DFT results

OsNiBa2O6 in #164 | r²SCAN+U | mean Bader charge (Ba) 1.62 e | mean Bader charge (Ni) 1.36 e | mean Bader charge (Os) 2.47 e | mean Bader charge (O) -1.18 e
beta-lithium phosphate | r²SCAN | depth of the self-trapped hole's level 2.61 eV | hole self-trapping energy 0.95 eV
BaTeSe2 in #99 | BEEF-vdW (remark: doubtful: the k-mesh, or the interpolation on it, may be too coarse) | density of states within about 0.2 eV of the Fermi level 0.032 states/eV per atom
Al2CO in R-3m | r²SCAN shifted to the HSE06 gap | refractive index at long wavelengths 2.30 | electronic permittivity 5.28 | refractive index at 589 nm 2.37 | birefringence at long wavelengths 0.014 | birefringence at 589 nm 0.023 | onset of direct absorption at 1 per μm 3.99 eV; vs experiment: Al2CO (hexagonal, P63mc): refractive index 2.11 (at 589 nm, in the basal plane)
ordered Cs0.75Na0.25Ge in #63 | r²SCAN shifted to the HSE06 gap | calculated onset above band gap 0.29 eV | onset of direct absorption at 10 per μm 2.19 eV | direct absorption at 589 nm 3.0 per μm | efficiency of an ideal solar cell 0.5 μm thick by direct absorption 20.7 %
RbPd2F5 in Imma | r²SCAN | vibrational free energy (50 K) 42 meV/atom | vibrational free energy (100 K) 38 meV/atom | vibrational free energy (200 K) 20 meV/atom | vibrational free energy (298 K) -8 meV/atom | vibrational free energy (600 K) -132 meV/atom | vibrational free energy (1000 K) -356 meV/atom
orthorhombic calcium hafnate in #62 | GW (G0W0 from r²SCAN) | calculated band gap 6.9 eV
Bi3Ba4SbO12 in #12 | r²SCAN + spin-orbit coupling (remark: The undoped crystal's own electrons and holes change the coefficient by 10 μV/K or more up to 10¹⁸ per cm³ at 900 K, and the second set's often at heavier doping and lower temperature too. Those values hang on the gap, and on giving electrons and holes the same relaxation time. r2SCAN usually makes a gap too narrow. HSE06 gives these bands a gap of 1.33 eV) | undoped conductivity over relaxation time (best conducting, 600 K) 0.0020 ×10¹⁸ per Ω m s | undoped conductivity over relaxation time (best conducting, 900 K) 0.063 ×10¹⁸ per Ω m s | undoped conductivity over relaxation time (second, 600 K) 0.0018 ×10¹⁸ per Ω m s | undoped conductivity over relaxation time (second, 900 K) 0.058 ×10¹⁸ per Ω m s | undoped conductivity over relaxation time (third, 600 K) 0.0014 ×10¹⁸ per Ω m s | undoped conductivity over relaxation time (third, 900 K) 0.047 ×10¹⁸ per Ω m s
Al2RhTi3N in #227 | r²SCAN | electrons per atom (filled shells, Ti 3d) 2.8 | band centre from the Fermi level (filled shells, Ti 3d) -1.95 eV | electrons per atom (filled shells, Rh 4d) 8.4 | band centre from the Fermi level (filled shells, Rh 4d) -3.24 eV | electrons per atom (filled shells, Al 3p) 2.4 | band centre from the Fermi level (filled shells, Al 3p) -3.13 eV
periclase (magnesium oxide), (N_O–Al_Mg) defect complex | HSE (remark: Al_Mg–N_O(+4) may not be converged) | metastable transition level above valence band (+4/+3) 0.38 eV | metastable transition level below conduction band (+4/+3) 6.16 eV
Ti3Ir2Pd in P4/mmm | r²SCAN | interband ε2 (0.5 eV) 57 | interband ε2 (0.75 eV) 61 | interband ε2 (1 eV) 41 | interband ε2 (1.25 eV) 31 | interband ε2 (1.5 eV) 23 | interband ε2 (2 eV) 20
alpha-boron suboxide, O 1s XPS peak, reference: IrO2, in space group 136 | r²SCAN | binding energy from the valence band top 532.66 eV | binding energy shift 2.66 eV | initial state part of the shift 0.41 eV | screening part of the shift 2.24 eV
Al2CuCo in #67 | HSE | lowest optical phonon at the zone centre (negative if imaginary) 107.1 cm⁻¹
CoAg2F6 in #14 | r²SCAN+U | energy above hull 64 meV/atom | density 5.06 g/cm³
ordered Ba0.75Sr0.25O (130) in #65, outermost layer a half layer of BaSr, subsurface O | r²SCAN | tensile surface stress averaged over directions 0.1 N/m
InBi2O6 in #136 | r²SCAN | width of the clear window above the lowest plasmon 1.18 eV | width of the hyperbolic range of photon energy 0.00 eV | chroma C* 11 | lightness L* 46 | redness a* -7 | yellowness b* -9
Ba24Sn7SiO40 in I-4m2 | HSE | calculated band gap 3.1 eV
BeZnSi2As4 in I-4, (110) surface, ending in ZnSiAs2 over BeSiAs2, from the bulk band edges | HSE | surface ionization energy 5.5 eV
SnCdAsP in #9 | r²SCAN+rVV10 and r²SCAN (remark: signs depend on the cell's orientation) | piezoelectric strain coefficient (d11) -0.4 pC/N | piezoelectric strain coefficient (d12) 0.0 pC/N | piezoelectric strain coefficient (d13) 0.0 pC/N | piezoelectric strain coefficient (d15) -2.3 pC/N | piezoelectric strain coefficient (d24) 2.5 pC/N | piezoelectric strain coefficient (d26) 1.9 pC/N
Ti2CAs in #160 | r²SCAN | plasma frequency 4.57 eV | rms Fermi velocity 4.10 ×10⁵ m/s | resistivity times mean free path 9.99 ×10⁻¹⁶ Ω m² | lowest plasma frequency 4.34 eV | highest plasma frequency 4.99 eV | resistivity times mean free path along best axis 8.21 ×10⁻¹⁶ Ω m²
Zn6AgSc in #187 | r²SCAN | calculated band gap 0.0 eV
CrBiGeO6 in #102 | r²SCAN+U shifted to the HSE06 gap | refractive index at 589 nm (across c) 2.34 | refractive index at 589 nm (along c) 2.48
Mg2Ag3Ga8 in C2/m | r²SCAN | width of hyperbolic range 0.00 eV | mean interband ε2 from 800 to 2500 nm 70
Fe14VSi in #65 | r²SCAN | electrons per atom (filled shells, V 3d) 3.9 | band centre from the Fermi level (filled shells, V 3d) -2.71 eV | electrons per atom (filled shells, Fe 3d) 6.8 | band centre from the Fermi level (filled shells, Fe 3d) -2.47 eV | electrons per atom (filled shells, Si 3p) 3.4 | band centre from the Fermi level (filled shells, Si 3p) -4.58 eV